First-principles data

Lu3Sb2S (P-3m1) by MACE-MPA-0 (machine-learned potential) → volume of the conventional unit cell 150.9 Å³, number of atoms in the cell 6, volume per atom 25.15 Å³
D019 Ti3Ga by PBEsol → volume of the conventional unit cell 125.4 Å³, number of formula units Z 2
hexagonal LiBaP (P63/mmc) by r2SCANh → unit cell volume (6 atoms) 153.6 Å³
B8N7Sb (Fmm2) by rev-vdW-DF2 → unit cell volume 669.5 Å³, number of formula units Z 4
trigonal TaMoS3Se (P3m1) by r2SCAN+D3(BJ) → cell volume 115.7 Å³, number of atoms in the cell 6, volume per atom 19.28 Å³
LaCuAsP (I4/mmm) by r²SCAN → cell volume V (16 atoms) 317.1 Å³
cubic Na7W (Pm-3) by PET-OMAD-S (machine-learned potential) → unit cell volume (Z = 1) 223.5 Å³
monoclinic Ca4CuAu (C2/c) by r²SCAN → unit cell volume 710.4 Å³, number of atoms in the cell 24, volume per atom 29.60 Å³